TASK gives Hf₂Cu₄Se₅S in Pm, no. 6 a photon energy at which the absorption coefficient reaches 10 μm⁻¹ of 2.232 eV, a reflectance at 589 nm of 31.03 %, a n(589 nm) of 3.480, an extinction coefficient at 589 nm of 0.336, a n(193 nm) of 2.085 and an extinction coefficient at 193 nm of 1.296.
DFT-r2SCAN gives YZrNi4 in F-43m a volume of 14 Å^3/atom.